Calculated properties

crystal & symmetry & method & result \\
\hline
sodium gallium amide & P2₁/c & r2SCAN+rVV10 & 44 component of the elastic stiffness tensor in Voigt notation 4.5 GPa; 55 component of the elastic stiffness tensor in Voigt notation 5.8 GPa; 66 component of the elastic stiffness tensor in Voigt notation 3.1 GPa; 15 component of the elastic stiffness tensor in Voigt notation 0.6 GPa; 25 component of the elastic stiffness tensor in Voigt notation -1.5 GPa; 35 component of the elastic stiffness tensor in Voigt notation 7.0 GPa \\
Ca₃Se₄Sr & Cmmm & r2SCAN+rVV10 & 11 component of the elastic stiffness tensor in Voigt notation 96.5 GPa; 12 component of the elastic stiffness tensor in Voigt notation 18.1 GPa; 13 component of the elastic stiffness tensor in Voigt notation 41.0 GPa; 22 component of the elastic stiffness tensor in Voigt notation 119 GPa; 23 component of the elastic stiffness tensor in Voigt notation 18.3 GPa; 33 component of the elastic stiffness tensor in Voigt notation 95.9 GPa \\
Au8In3Sn & Cm & DFT-r2SCAN & 46 component of the elastic stiffness tensor in Voigt notation 1.0 GPa \\
Ni₄TiZn & F4̄3m & DFT-r2SCAN & 11 component of the elastic stiffness tensor in Voigt notation 282 GPa; 12 component of the elastic stiffness tensor in Voigt notation 152 GPa; 44 component of the elastic stiffness tensor in Voigt notation 106 GPa \\